monoclinic Hg2SbPO4I2 [Pm] by r²SCAN+D3(BJ) → maximum zone-centre vibrational frequency of the computational cell 818.0 cm⁻¹